{"formula": "rosiaite (PbSb₂O₆)", "xc": "r2SCAN", "cell volume (Z = 1) [Å³]": 132.5}
{"formula": "Pd₅InSi", "sg": "P4/mmm", "xc": "r2SCAN", "cell volume [Å³]": 109.6, "number of formula units Z": 1, "volume per atom [Å³]": 15.66}
{"formula": "Pt₃ZnSi₅", "sg": "C2/c", "xc": "r2SCAN", "cell volume V (Z = 4) [Å³]": 574.2, "volume per atom [Å³]": 15.95}
{"formula": "Rb2NaIO5", "sg": "I4mm", "xc": "PBE", "cell volume V [Å³]": 339.1, "number of formula units Z": 2, "volume per atom [Å³]": 18.84}
{"formula": "In₂B₃N₄P", "sg": "Imm2", "xc": "PBE", "unit-cell volume [Å³]": 212.7, "number of formula units Z": 2, "volume per atom [Å³]": 10.64}
{"formula": "Pb2ZrTiO6", "sg": "R3m", "xc": "LDA", "volume of the unit cell (hexagonal axes) [Å³]": 389.6, "number of atoms in the cell": 30}
{"formula": "C24H26N2O2Si2", "sg": "P-1", "xc": "r2SCAN+rVV10", "unit cell volume (Z = 1) [Å³]": 571.2}
{"formula": "SrB₂O₄", "sg": "Cccm", "xc": "r2SCAN", "volume of the conventional unit cell (Z = 4) [Å³]": 300.7}
{"formula": "Ba₄Sb₂Se", "sg": "I4̄2d", "xc": "r2SCAN+rVV10", "volume of the unit cell [Å³]": 1087, "number of formula units Z": 4}
{"formula": "Au5Li", "sg": "P4/mmm", "xc": "r2SCAN", "unit cell volume (6 atoms) [Å³]": 100.4, "volume per atom [Å³]": 16.74}
{"formula": "Rb2LaInO4", "sg": "P2/m", "xc": "mBEEF", "unit cell volume [Å³]": 142.8, "number of formula units Z": 1}
{"formula": "ZrGeSi₂O₈", "sg": "Pm", "xc": "rigid-ion Morse (force field)", "volume of the conventional unit cell [Å³]": 116.3, "number of atoms in the cell": 12, "volume per atom [Å³]": 9.689}
{"formula": "InGaAlP3", "sg": "Imm2", "xc": "PBEsol", "volume of the unit cell [Å³]": 262.5, "number of formula units Z": 2}
{"formula": "MoNi₅", "sg": "P6̄2m", "xc": "PBEsol", "volume of the conventional unit cell [Å³]": 66.48, "number of atoms in the cell": 6, "volume per atom [Å³]": 11.08}
{"formula": "ordered HgS₀.₂₅Se₀.₇₅", "sg": "R3m", "xc": "MACE-MPA-0 (machine-learned potential)", "volume of the unit cell (hexagonal axes) [Å³]": 721.7, "number of atoms in the cell": 24, "volume per atom [Å³]": 30.07}
{"formula": "HfTiCN", "sg": "P3m1", "xc": "r2SCAN", "conventional cell volume (4 atoms) [Å³]": 44.05, "volume per atom [Å³]": 11.01}
{"formula": "TiFeBe2", "sg": "Fm-3m", "xc": "r2SCAN", "volume of the conventional unit cell [Å³]": 174.6, "number of atoms in the cell": 16, "volume per atom [Å³]": 10.91}
{"formula": "Pd₂Ni₂GeSi", "sg": "P6̄m2", "xc": "r2SCAN", "cell volume V [Å³]": 77.89, "number of atoms in the cell": 6}
{"formula": "Y2ScIn3Se6", "sg": "C2/m", "xc": "r2SCAN", "volume of the conventional unit cell [Å³]": 661.3, "number of atoms in the cell": 24}
{"formula": "Al₄B₂As₅Sb", "sg": "P3m1", "xc": "r2SCAN", "unit cell volume [Å³]": 250.1, "number of formula units Z": 1}
{"formula": "TaWMo₂As₄", "sg": "Pmm2", "xc": "r2SCAN", "unit-cell volume (8 atoms) [Å³]": 131.6}
{"formula": "Rh₇Ge", "sg": "Pmm2", "xc": "MACE-MPA-0 (machine-learned potential)", "unit cell volume [Å³]": 113.0, "number of atoms in the cell": 8}
{"formula": "Pb2TiRuO6", "sg": "I4/m", "xc": "PBE+rVV10L", "cell volume V (Z = 2) [Å³]": 245.4}
{"formula": "ordered AlP₀.₅As₀.₅", "sg": "Pmc2₁", "xc": "r2SCAN", "unit cell volume (8 atoms) [Å³]": 173.1}